| crystal | symmetry | case | method | result | experiment |
|---|---|---|---|---|---|
| orthorhombic MnMoN2 | Pbcm | - | r²SCAN | density 7.39 g/cm³; cohesive energy 5.24 eV/atom | - |
| Gd2Cu2As3O | P4/nmm | - | r²SCAN+rVV10 | density 8.07 g/cm³; energy above competing phases 0 meV/atom; cohesive energy 5.03 eV/atom; states at Fermi level 0.37 per eV per atom | - |
| rhombohedral Li2Hf2As3 | R-3m | - | r²SCAN | density 7.60 g/cm³; cohesive energy 4.52 eV/atom; states at Fermi level 0.22 per eV per atom | - |
| Ti2Zn2GaAl3 | Cmmm | - | r²SCAN | density 5.23 g/cm³; energy above competing phases -1 meV/atom; cohesive energy 3.67 eV/atom; states at Fermi level 0.28 per eV per atom | - |
| cubic FeO(OH) | P213 | - | r²SCAN+U | density 4.66 g/cm³; energy above competing phases 105 meV/atom | FeO(OH) (goethite, Pnma): density = 4.3 g/cm³ (specific gravity) |
| orthorhombic NbAsO4 | Pna21 | - | r²SCAN | density 4.79 g/cm³; cohesive energy 5.62 eV/atom | - |
| tetragonal CrB2O6 | I41 | - | r²SCAN | density 1.87 g/cm³; cohesive energy 5.73 eV/atom | - |
| La3P2I | Immm | - | r²SCAN+rVV10 | density 5.69 g/cm³; cohesive energy 5.23 eV/atom; states at Fermi level 0.441 per eV per atom | - |
| cubic KHgSbSe3 | P213 | - | r²SCAN+rVV10 | density 4.69 g/cm³; energy above competing phases 47 meV/atom; cohesive energy 2.67 eV/atom | - |
| Li3NbS4 | P-43m | - | r²SCAN | density 1.80 g/cm³; energy above competing phases 50 meV/atom; cohesive energy 4.18 eV/atom | Li3NbS4 (rock salt): density = 2.92 g/cm³ (powder, mechanochemically prepared, may contain amorphous phase, gas pycnometry) |
| orthorhombic ThPaO2Cl5 | Cmcm | spin polarization neglected | r²SCAN | density 4.35 g/cm³; cohesive energy 5.62 eV/atom | - |
| orthorhombic Li13Ga5 | Amm2 | - | PBE | density 2.54 g/cm³; energy above competing phases 11 meV/atom; cohesive energy 2.14 eV/atom; states at Fermi level 0.33 per eV per atom | - |
| rhombohedral Cs3Mo2Br9 | R3m | - | r²SCAN+U+rVV10 | density 4.64 g/cm³; energy above competing phases 8 meV/atom | - |
| tetragonal ScTiN2 | I41/amd | - | PBE | density 4.82 g/cm³; cohesive energy 6.79 eV/atom; states at Fermi level 0.34 per eV per atom | - |
| cubic KCaBr3 | Pm-3m | - | r²SCAN | density 2.92 g/cm³; energy above competing phases 69 meV/atom | - |
| CrVMoO7 | R3 | - | r²SCAN+U | density 3.05 g/cm³; energy above competing phases 10 meV/atom | - |